Task: estimate the PBEsol result for InGa₂AlO₆ in R3, #146.
Answer: volume of the conventional unit cell (hexagonal axes) 301.7 Å³ and number of formula units Z 3

Task: estimate the PBEsol result for Pd₃Fe in R3̄m, #166.
Answer: unit cell volume (hexagonal axes, Z = 3) 167.8 Å³